At the PET-OMat-S (machine-learned potential) level, L12 LaTl3 (Pm-3m) shows a conventional cell volume of 118.1 Å³, a number of atoms in the cell of 4 and a volume per atom of 29.52 Å³.
At the r2SCAN+rVV10 level, In6Te2Se7 (Cm) shows a volume of the conventional unit cell (30 atoms) of 866.7 Å³.